Calculated properties

According to HSE06, Pd₂PtAl [C2/m, No. 12] has a unit-cell volume of 116.2 Å³, a number of atoms in the cell of 8 and a volume per atom of 14.52 Å³.
According to LDA, RhC4N2H4Br2 [Cmmm] (remark: doubtful) has a unit-cell volume (Z = 2) of 296.7 Å³.
At the PBEsol level, MoHf₂ [P-3m1, No. 164] shows a unit-cell volume (Z = 2) of 113.2 Å³.
According to r2SCAN, Zn₇Pd₄La₃ [C2/m, No. 12] has a unit-cell volume (28 atoms) of 535.9 Å³ and a volume per atom of 19.14 Å³.
According to PBEsol, La3Ru2Cu4 [C2/m] has a unit-cell volume (Z = 2) of 359.5 Å³ and a volume per atom of 19.97 Å³.
According to r2SCAN, CsSmMo2O8 [P-3m1] has a unit-cell volume (Z = 1) of 263.8 Å³ and a volume per atom of 21.98 Å³.
At the optB86b-vdW level, stage-1 RbC₈ shows a unit-cell volume (Z = 8) of 956.2 Å³ and a volume per atom of 13.28 Å³.
According to r2SCAN, Pt₅Ge₂ [C2/c, No. 15] has a unit-cell volume of 453.9 Å³ and a number of atoms in the cell of 28.